Ba3Ca2As4 [C2/m] was studied in r²SCAN+rVV10, where its ⟨q_Bader⟩(Ba) equals 1.31 e, its ⟨q_Bader⟩(Ca) equals 1.35 e and its ⟨q_Bader⟩(As) equals -1.66 e.
triclinic C5H11F3N2 [#2] was studied in r²SCAN+rVV10, where its electron effective mass at 18° from [110] equals 3.3 m_e, its electron effective mass at 12° from [011] equals 5.6 m_e and its electron effective mass at 24° from the normal to the bc plane equals 8.8 m_e.
the Os(0001)–Pd2Si(11−21) interface was studied in r²SCAN+rVV10, where its interfacial cleavage energy equals 4.27 J m⁻², its work of adhesion (lesser of the work of separation and twice the metal surface energy) equals 4.27 J m⁻², its contact angle θ equals 80 ° and its vertical distance across the interface equals 1.97 Å.
hexagonal MnRuIr6 [#187] was studied in r2SCAN meta-GGA, where its bulk modulus equals 327 GPa.
the RbAlF4(001)/InTaO4(010) heterointerface was studied in r²SCAN+rVV10 with HSE06 band edges, where its valence band offset ΔEv (positive if lower in InTaO4) equals 0.605 eV and its conduction band offset ΔEc (positive if lower in InTaO4) equals 4.91 eV.
hexagonal Mo4Fe3 [#191] was studied in r2SCAN meta-GGA, where its ε2^inter(3 eV) equals 21 and its ε2^inter(5 eV) equals 13.
monoclinic Sm2ErYP4 [#10] was studied in r2SCAN meta-GGA, where its shortest Er–P distance equals 2.83 Å, its shortest Y–P distance equals 2.84 Å and its shortest Sm–P distance equals 2.89 Å.
A Zr–C defect pair (Zr_Al–C_O) in sapphire (aluminum(III) oxide) was studied in r2SCAN meta-GGA, where its Eb (energy cost of separating the pair) for (C_O–Zr_Al)••• from C_O•• + Zr_Al• equals -0.24 eV, its Eb (energy cost of separating the pair) for (C_O–Zr_Al)•• from C_O• + Zr_Al• equals 0.12 eV, its Eb (energy cost of separating the pair) for (C_O–Zr_Al)• from C_O× + Zr_Al• equals 0.25 eV, its Eb (energy cost of separating the pair) for (C_O–Zr_Al)× from C_O′ + Zr_Al• equals 1.29 eV and its Eb (energy cost of separating the pair) for (C_O–Zr_Al)′ from C_O′′ + Zr_Al• equals 2.21 eV.
Within r²SCAN+rVV10, triclinic C8H12BiCu2I5N4 [#2] is found to have a bismuth electric field gradient (Vzz) of 5.42 ×10²¹ V/m², an asymmetry parameter of the electric field gradient at Bi of 0.47, a Bi NQCC (absolute value) of 55.4 MHz and a highest zero-field quadrupole resonance frequency of the Bi nuclei of 9.06 MHz.
Within r2SCAN meta-GGA, Ba2Al7Ge [P-4m2] is found to have a nearest-neighbour spacing d(Al–Al) of 2.69 Å, a shortest Al–Ge distance of 2.69 Å and a shortest Ba–Al distance of 3.54 Å.
Sr2MnTiO6 [Fm-3m] was studied in r²SCAN+U, where its shear modulus of elasticity equals 126 GPa, its modulus of elasticity equals 309 GPa, its ν equals 0.23, its mass per unit volume equals 5.44 g/cm^3, its modulus of hydrostatic compression equals 189 GPa and its universal anisotropic index equals 0.01.
tetragonal BaMg2Ir2 [#139] was studied in r2SCAN meta-GGA, where its elastic stiffness C11 equals 124 GPa, its elastic stiffness C12 equals 30.6 GPa, its elastic stiffness C13 equals 60.4 GPa, its elastic stiffness C33 equals 135 GPa, its elastic stiffness C44 equals 35.9 GPa and its elastic stiffness C66 equals 30.8 GPa.
Within HSE06 hybrid DFT, the (001) surface of Pt8PdAl2 [C2/m] (17.8 Å film) (remark: doubtful: it includes the strain energy of another functional's geometry) is found to have a surface energy σ of 2.0 J m⁻².
Within r2SCAN meta-GGA, the (100) surface plane of tetragonal Hf4Rh3Zn [#139] (film thickness 9.2 Å) is found to have a surface energy σ of 1.6 J m⁻².
monoclinic Ca2Pd2Ga3 [#12] was studied in r2SCAN meta-GGA, where its Pd 4d electron count per atom (filled states) equals 9.4, its occupied Pd 4d band center relative to the Fermi level equals -3.58 eV, its Ga 4s electron count per atom (filled states) equals 1.3, its occupied Ga 4s band center relative to the Fermi level equals -6.38 eV, its Ga 4p electron count per atom (filled states) equals 2.5 and its occupied Ga 4p band center relative to the Fermi level equals -2.78 eV.
Within r2SCAN meta-GGA, tetragonal V5Mo4 [#139] is found to have a hyperbolic window width of 0.00 eV and an average interband dielectric loss factor ε″ over the 800–2500 nm band of 42.